{"compound": "KZr2As3O12", "space_group": "R-3c", "method": "r2SCAN", "electron effective mass m* [m_0]": 4.00}
{"compound": "Al2O3–B2O3–Na2O–SiO2 glass (48.6 mol% Al2O3, 23.9 mol% B2O3, 11 mol% Na2O, 16.5 mol% SiO2)", "method": "r2SCAN+rVV10", "remark": "a learned potential made the glass", "harmonic heat capacity at 100 K [kJ/(kg K)]": 0.297, "harmonic heat capacity at 150 K [kJ/(kg K)]": 0.465, "harmonic heat capacity at 200 K [kJ/(kg K)]": 0.608, "harmonic heat capacity at 250 K [kJ/(kg K)]": 0.727, "harmonic heat capacity at 300 K [kJ/(kg K)]": 0.825, "harmonic heat capacity at 400 K [kJ/(kg K)]": 0.970}
{"compound": "Ba3Rh4Sn16", "space_group": "I4/mmm", "method": "r2SCAN", "EFG tensor eigenvalue V_zz for Rh [×10²¹ V/m²]": 1.89, "EFG asymmetry (Rh)": 0.44}
{"compound": "Zn2MgS3", "space_group": "Imm2", "system": "at T = 300 K", "method": "r2SCAN", "phonon frequency at 50% of cumulative κ_lat (grain size 100 nm) [cm-1]": 67, "phonon frequency at 90% of cumulative κ_lat (grain size 100 nm) [cm-1]": 142}
{"compound": "InMgSm", "space_group": "P-62m", "method": "r2SCAN", "Sm 5d orbital occupancy per atom": 2.2, "band center ε_5d − E_F of occupied Sm states [eV]": -1.73, "In 5s orbital occupancy per atom": 1.3, "band center ε_5s − E_F of occupied In states [eV]": -5.87, "In 5p orbital occupancy per atom": 3.1, "band center ε_5p − E_F of occupied In states [eV]": -1.82}
{"compound": "Fe2Sc2C3", "space_group": "C2/m", "method": "r2SCAN", "Sc 3d partial density of states at the Fermi level per eV per Sc atom": 0.20, "Fe 3d partial density of states at the Fermi level per eV per Fe atom": 0.45, "C 2p partial density of states at the Fermi level per eV per C atom": 0.10}
{"compound": "C16H14N2O", "space_group": "P21/m", "method": "r2SCAN+rVV10", "E_above_hull [meV atom⁻¹]": 185, "atomization energy per atom [eV atom⁻¹]": 5.17, "ρ [g/cm3]": 1.35}
{"compound": "AgI3O8", "space_group": "Pnc2", "system": "H at an interstitial site, in equilibrium with the host's decomposition products", "method": "r2SCAN with HSE06 band edges", "defect formation energy ΔH_D,q (q = +1, E_F = E_V) [eV]": -0.60, "defect formation energy ΔH_D,q (q = 0, E_F = E_V) [eV]": 2.02, "defect formation energy ΔH_D,q (q = -1, E_F = E_V) [eV]": 3.44}